[HSE06] Ca2N2F [C2/c]: volume = 14.8 Å^3/atom
[r2SCAN] Zr3BP [Cmcm]: mean Bader charge on zirconium atoms = 1.35 e, mean Bader charge on boron atoms = -2.18 e, mean Bader charge on phosphorus atoms = -1.88 e
[MACE-MPA-0 (machine-learned potential)] MgCd6Se6Te [R3m], neutral Cd vacancy defect (site 6 of 6), supercell size: 42 atoms, reference: pure elements: formation energy E_f = 2.23 eV
[r2SCAN+rVV10] InPSe2S2 [C2]: stiffness coefficient c11 = 34.8 GPa, stiffness coefficient c12 = 24.9 GPa, stiffness coefficient c13 = 10.3 GPa, stiffness coefficient c22 = 36.8 GPa, stiffness coefficient c23 = 21.5 GPa, stiffness coefficient c33 = 44.7 GPa
[rev-vdW-DF2] calcium magnesium orthosilicate olivine: K_0 = 105 GPa [experiment: bulk modulus 113 GPa (monticellite, single crystal, pressure derivative assumed 4, static compression XRD)]
[the study of adsorption in HSE06 (starting from r2SCAN's structures)] InTi3N2 (10-10) [P63/mmc]: hydrogen adsorption energy calculated with the HSE06 hybrid functional = -0.55 eV, ΔE_ads(OH) at the HSE06 level = -1.493 eV, HSE06 adsorption energy of H relative to that of OH = 0.94 eV
[HSE06] UO2At [Cmcm]: theoretical E_g (direct) = 1.22 eV
[r2SCAN] MgCd4O5 [I4/mmm]: pressure coefficient of the band gap dE_g/dP = 15.6 meV/GPa, theoretical band-gap deformation potential dE_g/d ln V = -2.34 eV, theoretical derivative of the smallest direct gap with respect to ln V = -5.32 eV, K = 149 GPa
[r2SCAN+rVV10] Na2USe3 [C2/m]: density of states at the Fermi energy = 0.17 per eV per atom
[rev-vdW-DF2] Ge5SSe2Te2 [I4mm]: formation energy per atom = -0.21 eV/atom
[r2SCAN+rVV10] Cs2Se5 [P212121]: hole effective mass along a = 2.1 m_0, hole eff. mass (b direction) = 3.1 m_0, effective hole mass along the crystallographic c axis = 11 m_0
[r2SCAN] Ag2In2GeS6 [Cc]: electron band mass = 0.26 m_0
[r2SCAN] LaCoGe [I41md]: DOS within ~0.2 eV of E_F = 0.712 states/eV per atom, polycrystalline shear modulus in the Voigt-Reuss-Hill approximation = 30.77 GPa, E_VRH = 83.49 GPa, stiffness matrix element C11 = 148.9 GPa, stiffness matrix element C12 = 57.45 GPa, stiffness matrix element C13 = 80.25 GPa
[r2SCAN+rVV10] SrCoB [P4/nmm]: plasma frequency ω_p = 1.95 eV, v_F,rms = 3.74 ×10⁵ m/s, figure of merit ρ_0λ = 52.6 ×10⁻¹⁶ Ω m², minimum plasma frequency = 1.49 eV, maximum Drude plasma frequency = 2.14 eV, ρ × λ (best axis) = 46.0 ×10⁻¹⁶ Ω m²
[HSE06] CaSnN2 [I-42d]: wavenumber of the lowest-lying optical phonon at the Brillouin zone centre (negative if imaginary) = 156.7 cm^-1
[HSE06] Mo3Ru4Al [Cmmm] (remark: doubtful: it includes the strain energy of another functional's geometry): formation energy per atom = -0.24 eV/atom